Calculated properties

r2SCAN+U predicts that CrP$_3$O$_9$ [P2$_1$/c] has a distance to the next valence band of its spin of 0.02 eV.
DFT (r2SCAN) gives BaYAu2 [P4/mmm] a resistivity times mean free path along worst axis of 12.9 ×10⁻¹⁶ Ω m².